Computed values

crystal, symmetry, case, method, remark, net magnetic moment μ [Bohr magnetons per atom], measured
Cu2MnSnSe3S, Cm, -, r2SCAN, -, 0.00, -
CrCuTe4, P2/m, -1.5% biaxial strain in the (100) plane, HSEsol, -, 0.50, -
Ba2RhZn, "R3m, #160", -, r²SCAN+rVV10, -, 0.15, -
CPuRh3, "Pm-3m, #221", -, r2SCAN, -, 0.98, -
B6Ni21Zn2, "Fm-3m, #225", -, r2SCAN, -, 0.00, -
Sr2MnHfO6, P4/mmm, -, r²SCAN+U, -, 0.00, -
Co2Ni2PdPt5, "P2/m, #10", under uniaxial strain of -2% in the [100] direction, HSE06, -, 0.90, -
CeCrOS2, C2/m, -, r2SCAN, -, 0.80, -
BrCa2NaPbSe3, "Pmmm, #47", -, r2SCAN, -, 0.00, -
Co2FeNi4Pd, "P-4m2, #115", -, LDA, -, 1.10, -
FeOPdTe, "P4/nmm, #129", pressure: 1.5 GPa, PBEsol, -, 0.76, -
BGaMn, "Cmmm, #65", -, r2SCAN, -, 0.00, -
Pb4MnSe2Te3, I4mm, "+2.4% biaxial strain in the (001) plane, other dimensions held", PBEsol, not the ground state, 0.50, -
C2TaTc, "Imm2, #44", -, r2SCAN, -, 0.00, -
Cu3O4Sn, "C2/m, #12", -, r²SCAN+U+rVV10, -, 0.00, -
C2GaTi3 MAX phase, -, -, r2SCAN, -, 0.00, -
Al2Ru7, "P-3m1, #164", in the Fe7Al2 lattice, PBEsol, -, 0.10, -
CoCu3Al4, P4/mmm, "(110) surface, 8.2 Å film", PBEsol, -, 0.03, -
L10 NiPd, -, -, r2SCAN, -, 0.60, -
Cs3RbRhO4, Cm, +3.6% shear strain between [010] and [100], HSE06, -, 0.33, -
VSe, Cmcm, +1.5% uniaxial strain along [010], PBEsol, -, 0.00, -
K2O11ScU3, "C2/c, #15", -, r²SCAN+U, -, 0.00, -
AgNi7, "P4/mmm, #123", in the AgCu7 lattice, HSE12s, -, 0.91, -
MoO18Zr17, "P-62m, #189", -, r2SCAN, -, 0.00, -
Ag2CoSc3, "P4/mmm, #123", -, r2SCAN, -, 0.09, -
pyrochlore Lu2O7V2, "Fd-3m, #227", pressure: 8 GPa, vdW-DF2, -, 0.18, "Lu2O7V2 (pyrochlore, Fd-3m) at ambient pressure: saturation moment per atom 0.169 μB (4.2 K)"
FeSe, "P2/c, #13", -, r²SCAN+rVV10, -, 0.00, -
AlBa5O11Pd2, "Pnma, #62", -, r2SCAN, -, 0.05, -
CaF6Ir, "R-3, #148", -, r2SCAN, -, 0.12, -
Li3NiO8P2, "C2/m, #12", -, r²SCAN+U, -, 0.07, -
SrZrN2, R-3m, -, HSE06, -, 0.00, -
Au2Cr, "P63/mmc, #194", -, r2SCAN, not the ground state, 1.44, -